First-principles data

Na5Hf2F13 in C2/m was studied in the RPA on formation and cohesion (on r2SCAN's orbitals), where its cohesive energy by the RPA equals 4.90 eV per atom and its formation energy by the RPA equals -3.54 eV per atom.
Ru2BaO6 in P-31m was studied in the RPA on formation and cohesion (on r2SCAN's orbitals), where its cohesive energy by the RPA equals 4.77 eV per atom and its formation energy by the RPA equals -1.48 eV per atom.
Within the RPA on formation and cohesion (on r2SCAN's orbitals), Ir2Si3 in R-3c is found to have a cohesive energy by the RPA of 5.91 eV per atom and a formation energy by the RPA of -0.33 eV per atom.